| Crystal | Symmetry | Method | Result |
|---|---|---|---|
| GaPt3Ir2 | C2/m, #12 | r²SCAN | volume of the conventional unit cell 354.5 Å³; number of formula units Z 4 |
| PbSi4O9 | P-6c2, #188 | TM | conventional cell volume (28 atoms) 336.4 Å³ |
| HgBa2FeO4 | P4/mmm | PBEsol | unit-cell volume 145.1 Å³; number of atoms in the cell 8 |
| Al3Sc3YN7 | R3m, #160 | PET-OMAD-S (machine-learned potential) | conventional cell volume (hexagonal axes) 434.5 Å³; number of atoms in the cell 42 |
| PbNa2GeS4 | I-42m, #121 | PBE0 | volume of the unit cell 388.7 Å³; number of atoms in the cell 16 |
| Y2RbCsS4 | P-6m2, #187 | r2SCAN+rVV10 | volume of the conventional unit cell 222.0 Å³; number of formula units Z 1 |
| ReCl4 | P-1, #2 | r2SCAN+rVV10 | unit-cell volume (20 atoms) 511.8 Å³ |
| C4H4CdN4O6 | P2_1/c, #14 | r2SCAN+rVV10 | volume of the unit cell (76 atoms) 820.8 Å³; volume per atom 10.80 Å³ |
| Sn3NiRu2La3 | P-62m, #189 | MACE-MPA-0 (machine-learned potential) | cell volume (9 atoms) 201.9 Å³; volume per atom 22.44 Å³ |
| IrCuBiO6 | Pc, #7 | r2SCAN+U | unit cell volume (Z = 2) 211.5 Å³; volume per atom 11.75 Å³ |
| Ni2VSi3 | Ibam, #72 | PBEsol | volume of the conventional unit cell 316.7 Å³; number of formula units Z 4 |
| WZrK2O6 | Fm-3m, #225 | PET-MAD-S 1.6 (machine-learned potential) | unit cell volume 523.3 Å³; number of formula units Z 4 |